Crystal	Space group	Functional	Remark	Result
Cs3Co2O5	P21/m	r2SCAN+U	the magnetic order is undecided	maximum on-site magnetic moment 2.88 μ_B; saturation magnetic polarisation Js 0.06 T; energy by which FM order is favored over the best competing order -285 meV per magnetic atom
NaBaRh	Cmcm, no. 63	r2SCAN+rVV10	the magnetic order is undecided	maximum on-site magnetic moment 0.25 μ_B; saturation magnetic polarisation Js 0.00 T; absolute value of the spin polarization at EF 0.0 %; energy by which FM order is favored over the best competing order -1 meV per magnetic atom